## C [Fd-3m]
PBE results
volume of the conventional unit cell: 45.42 Å³
number of atoms in the cell: 8

## TlNiCl3 [P63/mmc]
PBE results
unit cell volume: 249.7 Å³
number of atoms in the cell: 10

## rhombohedral Pt5Ag3 [R-3m]
EAM (force field) results
volume of the unit cell (hexagonal axes): 362.8 Å³
number of formula units Z: 3

## MoIrAl3 [P-3m1]
r2SCAN results
unit cell volume: 1225 Å³
number of formula units Z: 16

## rhombohedral nickel carbonate [R-3c]
SevenNet-l3i5 (machine-learned potential) results
conventional cell volume (hexagonal axes): 280.3 Å³
number of formula units Z: 6
volume per atom: 9.345 Å³

## monoclinic LiMo3O(PO4)3 [P21/m]
r2SCAN+U results
volume of the conventional unit cell: 524.4 Å³
number of formula units Z: 2

## tetragonal Ac2ZnCrO6 [P4/mmm]
r2SCAN+U results
unit-cell volume: 124.0 Å³
number of atoms in the cell: 10

## Mn3Fe4Co2Ni [Pmmm]
PET-OMat-S (machine-learned potential) results
cell volume: 113.3 Å³
number of formula units Z: 1
volume per atom: 11.33 Å³